DFT results

| compound | symmetry | theory | result |
|---|---|---|---|
| AlU₃O₆(OH)₆ | R3̄, no. 148 | r²SCAN+U | unit cell volume (hexagonal axes, 66 atoms) 768.2 Å³; volume per atom 11.64 Å³ |
| NbSn | Pm3̄m, no. 221 | rVV10 | unit cell volume (2 atoms) 41.03 Å³ |